Computed values

* niobium diphosphide (C2/m): r2SCAN+rVV10 volume of the conventional unit cell 191.9 Å³, number of formula units Z 4
* B2NP (R3m): LDA volume of the conventional unit cell (hexagonal axes, Z = 3) 102.7 Å³
* TiRhPt (P63/mmc): vdW-DF-cx volume of the conventional unit cell 87.49 Å³, number of atoms in the cell 6, volume per atom 14.58 Å³
* Ba4ZrO6 (R-3c): r2SCAN0 volume of the conventional unit cell (hexagonal axes) 1199 Å³, number of formula units Z 6
* FeNiTe2 (P-3m1): SevenNet-0 (machine-learned potential) volume of the conventional unit cell (4 atoms) 72.71 Å³
* Mg2ZnCdTi2O8 (Imm2): r²SCAN volume of the conventional unit cell 314.7 Å³, number of formula units Z 2
* C14H8Cl2N2O4 (P-1): r2SCAN+rVV10 volume of the conventional unit cell (60 atoms) 632.4 Å³
* RhPdP (P4/nmm): SCAN+rVV10 volume of the conventional unit cell 84.60 Å³, number of atoms in the cell 6
* ZrCoIrGa (F-43m): r²SCAN volume of the conventional unit cell (16 atoms) 241.9 Å³, volume per atom 15.12 Å³
* GeAs4Te7 (P-3m1): vdW-DF-cx volume of the conventional unit cell 324.1 Å³, number of formula units Z 1, volume per atom 27.01 Å³
* Ti2V2N3 (C2/m): PBEsol volume of the conventional unit cell (Z = 2) 139.6 Å³
* NiSi3P4 (I-42m): r²SCAN volume of the conventional unit cell 276.8 Å³, number of formula units Z 2, volume per atom 17.30 Å³
* InGaP2 (Pmn21): PET-OMAD-S+D3(BJ) (machine-learned potential) volume of the conventional unit cell 175.8 Å³, number of atoms in the cell 8
* In2Al3N3P2 (R3m): PET-OMAD-S (machine-learned potential) volume of the conventional unit cell (hexagonal axes) 474.1 Å³, number of formula units Z 3
* YTaCo4B4 (P4/mmm): r²SCAN volume of the conventional unit cell (Z = 1) 105.7 Å³
* HfTiS2 (Imm2): PBEsol volume of the conventional unit cell 124.7 Å³, number of formula units Z 2, volume per atom 15.58 Å³
* KHgP (P63/mmc): r2SCAN+rVV10 volume of the conventional unit cell 161.6 Å³, number of atoms in the cell 6, volume per atom 26.94 Å³
* Ti2MnCu (Fm-3m): r²SCAN volume of the conventional unit cell 216.8 Å³, number of atoms in the cell 16, volume per atom 13.55 Å³
* ScTi2N3 (P63/mmc): r²SCAN volume of the conventional unit cell 121.7 Å³, number of atoms in the cell 12
* CuAl3 (Pm-3m): PET-OMat-S (machine-learned potential) volume of the conventional unit cell (4 atoms) 60.16 Å³
* CaTiH6 (R-3m): r²SCAN volume of the conventional unit cell (hexagonal axes) 232.0 Å³, number of atoms in the cell 24
* RbInCrF4 (Cm): r²SCAN volume of the conventional unit cell (14 atoms) 270.5 Å³
* Sc2GeSnO6 (R3): MACE-MPA-0 (machine-learned potential) volume of the conventional unit cell (hexagonal axes, 30 atoms) 384.9 Å³
* MgNb4VO12 (P1): r2SCAN+U volume of the conventional unit cell (Z = 1) 218.9 Å³